Calculations on VAgCeO₅ (No. 15) with r²SCAN shifted to the HSE06 gap yield an index of refraction for 589 nm light polarized perpendicular to the bc-plane of 2.08, a refractive index at 589 nm for light polarized along b of 2.15 and an index of refraction along c at a wavelength of 589 nm of 2.25. With PBEsol+D3(BJ), we obtain for SrTeF₆ (No. 12) (remark: doubtful: it includes the strain energy of another functional's geometry) a ΔE_f of -2.79 eV/atom. Calculations on Tl4Ca3F10 (I4/mmm) with r²SCAN shifted to the HSE06 gap yield a direct-transition absorption onset at α = 1 × 10⁴ cm⁻¹ of 5.27 eV, a calculated absorption onset relative to the band gap of 0.01 eV, a direct-transition absorption onset at α = 10 × 10⁴ cm⁻¹ of 5.39 eV, a direct optical absorption coefficient α at λ = 589 nm of 0.00 per μm and an ideal PCE at 0.5 μm absorber thickness (direct transitions only) of 0.0 %. With r²SCAN+rVV10, we obtain for CuAu-type InCuSe₂ (temp. 300 K) a cutoff frequency for 50% of the phonon heat transport in 100 nm grains of 43 cm⁻¹ and a cutoff frequency for 90% of the phonon heat transport in 100 nm grains of 92 cm⁻¹. Calculations on K3TlPa2Se6 (C2/m) with r²SCAN+rVV10 yield a Pa 5f electron count per atom (filled states) of 1.8, a centroid of the occupied Pa 5f PDOS (E_VBM = 0) of -0.96 eV, a Se 4p electron count per atom (filled states) of 4.6 and a centroid of the occupied Se 4p PDOS (E_VBM = 0) of -2.85 eV. Calculations on a 2D slab of Sb₂S₂Te (No. 160) (thickness 1 layer) with SevenNet-0+D3(BJ) (machine-learned potential) yield a cleaving energy of 0.41 J m-2. With r²SCAN, we obtain for a HfLa₂O₅(110) slab (No. 62) a γ_surf of 0.96 J m-2. With r²SCAN, we obtain for an IrTaSi(100) slab (No. 62) (top layer Ir, then Si and, on the other side, top layer Ta, then Ta) a mean surface energy γ of 3.08 J m-2 and a mean surface stress (f_xx + f_yy)/2 (tension positive) of 2.7 N/m. Calculations on La2Zn15Al2 (R-3m) with r²SCAN (remark: metallic, and in good metals electrons carry most of the heat) yield a K/G of 1.39, a speed of longitudinal sound waves of 4.98 km/s, a v_t of 3.02 km/s, an average speed of sound of 3.34 km/s, a θ_D of 391 K and a theoretical minimum κ_L of 0.95 W m-1 K-1. Calculations on In₂Pd₂Ba (No. 12) with r²SCAN yield a wavelength at the reflectance minimum of 400 nm and a reflectance at the dip minimum of 36 %. With r²SCAN+rVV10 with HSE06 band edges, we obtain for the tetragonal AgAlTe₂(110)/tetragonal AgGaTe₂(110) heterojunction, fit 4 (remark: this method missed its lab check) a valence band offset E_v(AgAlTe₂) − E_v(AgGaTe₂) of -0.46 eV and a conduction band offset E_c(AgAlTe₂) − E_c(AgGaTe₂) of 0.45 eV. With r²SCAN, we obtain for AlZn₃Zr₄ (No. 123) a Zr 4d projected DOS at the Fermi level (states/eV per Zr atom) of 0.92, a Zn 3d projected DOS at the Fermi level (states/eV per Zn atom) of 0.011 and an Al 3p projected DOS at the Fermi level (states/eV per Al atom) of 0.16.